According to PBE+U, HgFeGe2O6 (C222) has a net moment per formula unit of 0.00 μB.
According to r2SCAN+rVV10, Co₂Al₂Ge (No. 116) has a magnetic moment per formula unit of 0.00 μB.
According to HSE06 hybrid DFT, KTlSe₂ (No. 140) has a magnetic moment of 0.00 μB per formula unit.
According to DFT (PBE), MnV₂O₆ (manganese metavanadate) (No. 98) has a net magnetic moment of 0.00 μB/formula unit.
At the r2SCAN meta-GGA level, HfCrAl (Amm2) shows a total magnetic moment per formula unit of 1.18 μB.
At the r2SCAN meta-GGA level, Ba₅Sr₂Pd (No. 87) shows a total spin moment of 0.00 μB per formula unit.
At the r2SCAN meta-GGA level, ThSn₂O₆ (No. 12) shows a net moment of 0.00 μB/formula unit.
According to DFT-LDA, Fe₆GaSi (No. 166) has a magnetic moment of 11.13 μB/formula unit.
At the r2SCAN meta-GGA level, alpha-SnO (P4/nmm) shows a total magnetic moment per formula unit of 0.00 μB.
According to r2SCAN+rVV10, NaBaNpCl₆ (No. 163) has a magnetic moment per formula unit of 0.00 μB.
According to HSE06 hybrid DFT, Pb₂TeO₅ (No. 15) has a net magnetic moment of 0.00 μB/formula unit.
At the DFT (PBE) level, ZrTi3VN5 (I4mm) (remark: another spin order may be lower) shows a magnetic moment of 0.67 μB/formula unit.